Computed values

Pt3Pd (P63/mmc, No. 194)
functional: DFT (r2SCAN)
unit cell volume: 122.1 Å³
number of atoms in the cell: 8
volume per atom: 15.26 Å³

ZrReB4 (P-6m2, No. 187)
functional: SevenNet-l3i5 (machine-learned potential)
unit cell volume (12 atoms): 121.9 Å³

HgGeS (P21/m)
functional: r²SCAN+rVV10
cell volume: 145.5 Å³
number of formula units Z: 2
volume per atom: 24.25 Å³

Cu3Al5 (Cmm2)
functional: EAM (force field)
volume of the unit cell: 240.9 Å³
number of atoms in the cell: 16
volume per atom: 15.06 Å³

Rb2MgCl4 (I4/mmm, No. 139)
functional: r²SCAN+rVV10
volume of the conventional unit cell (Z = 2): 394.2 Å³
volume per atom: 28.16 Å³

AlBAs2 (P-4m2, No. 115)
functional: DFT (r2SCAN)
cell volume V: 72.54 Å³
number of atoms in the cell: 4
volume per atom: 18.13 Å³

ZrCuSiAs-type LaMnAsO
functional: DFT (r2SCAN)
unit cell volume: 153.8 Å³
number of atoms in the cell: 8

BaZrTeO6 (P312, No. 149)
functional: DFT (r2SCAN)
volume of the unit cell: 145.9 Å³
number of atoms in the cell: 9
volume per atom: 16.21 Å³

TiWNb3Ru5 (Pm, No. 6)
functional: DFT (PBE)
conventional cell volume (Z = 1): 155.5 Å³

Al4NPAs2 (P-4m2, No. 115)
functional: DFT (PBEsol)
volume of the unit cell (8 atoms): 146.7 Å³

SrBiAsO6 (P312)
functional: r²SCAN+D3(BJ)
unit cell volume (Z = 1): 126.6 Å³

Sr2GaSi (C2)
functional: DFT (r2SCAN)
unit-cell volume: 235.4 Å³
number of atoms in the cell: 8

Al2SbSe (R3m)
functional: r²SCAN+D4
unit cell volume (hexagonal axes): 655.0 Å³
number of formula units Z: 6

IrCoRhAl4 (Amm2)
functional: DFT (LDA)
cell volume V: 193.1 Å³
number of formula units Z: 2
volume per atom: 13.79 Å³

Ni3IrGe2 (Pmc21, No. 26)
functional: DFT (r2SCAN)
cell volume V (Z = 2): 148.7 Å³

Ba7AlTa16O48 (P1, No. 1)
functional: DFT (PBEsol)
unit cell volume (Z = 1): 1089 Å³
volume per atom: 15.13 Å³

CuSnO2 (P4mm, No. 99)
functional: PBE+D3(BJ)
unit cell volume (4 atoms): 61.22 Å³

Rh6Ni5 (P-1, No. 2)
functional: DFT (r2SCAN)
remark: doubtful
cell volume V (11 atoms): 138.0 Å³
volume per atom: 12.55 Å³

NbGaO2 (R-3m)
functional: SG4
unit cell volume (hexagonal axes): 148.1 Å³
number of atoms in the cell: 12

calcite calcium carbonate
functional: DFT (r2SCAN)
cell volume V (hexagonal axes): 367.8 Å³
number of formula units Z: 6

Rb2NaAuO (P4/mmm, No. 123)
functional: DFT (LDA)
volume of the unit cell: 130.1 Å³
number of atoms in the cell: 5

PdSnSe3 (C2/m, No. 12)
functional: r²SCAN+rVV10
unit cell volume: 529.2 Å³
number of atoms in the cell: 20

CaRh2Sn (Fm-3m)
functional: DFT (r2SCAN)
cell volume V (Z = 4): 279.4 Å³

TaNbV (Imma, No. 74)
functional: DFT (r2SCAN)
unit cell volume: 200.5 Å³
number of atoms in the cell: 12